{"formula": "cubic perovskite BaNbO3", "sg": "Pm-3m", "xc": "PBEsol+DMFT", "coefficient of the T-linear term in the electronic heat capacity [mJ/(mol K²)]": 4.435}
{"formula": "NiCuAl2", "sg": "I-4m2", "xc": "PBEsol+DMFT", "coefficient of the T-linear term in the electronic heat capacity [mJ/(mol K²)]": 4.048}
{"formula": "Co2ZnSi", "sg": "P4/mmm", "xc": "PBEsol+DMFT", "coefficient of the T-linear term in the electronic heat capacity [mJ/(mol K²)]": 7.224}
{"formula": "Co2SSe2", "sg": "R-3m", "xc": "PBEsol+DMFT", "coefficient of the T-linear term in the electronic heat capacity [mJ/(mol K²)]": 15.535}
{"formula": "Ni2Pd2Si", "sg": "Cmmm", "xc": "PBEsol+DMFT", "coefficient of the T-linear term in the electronic heat capacity [mJ/(mol K²)]": 10.600}
{"formula": "cubic VAl12", "sg": "Im-3, #204", "case": "(001) surface plane, 11.3 Å thick layer", "xc": "PBEsol+DMFT", "coefficient of the T-linear term in the electronic heat capacity [mJ/(mol K²)]": 19.12}
{"formula": "orthorhombic Mg4PtRh", "sg": "Cmmm, #65", "xc": "PBEsol+DMFT", "coefficient of the T-linear term in the electronic heat capacity [mJ/(mol K²)]": 4.194}
{"formula": "CoPtW2P4", "sg": "P-3m1", "xc": "PBEsol+DMFT", "coefficient of the T-linear term in the electronic heat capacity [mJ/(mol K²)]": 6.824}